{"formula": "Ni5SiTe2", "sg": "I4/mmm, #139", "xc": "r²SCAN+rVV10", "volume [Å³/atom]": 15.6}
{"formula": "TaBS", "sg": "P-3m1, #164", "xc": "r²SCAN+rVV10", "states at Fermi level with spin-orbit coupling [per eV per atom]": 0.16, "cohesive energy with spin-orbit coupling [eV/atom]": 6.78}
{"formula": "PdRhIrO6", "sg": "P-31c", "xc": "DFT-r2SCAN", "states at the Fermi level [per eV per atom]": 0.24}
{"formula": "Ga4GeO4", "sg": "I-4, #82", "xc": "DFT-r2SCAN", "volume [Å³/atom]": 15.6}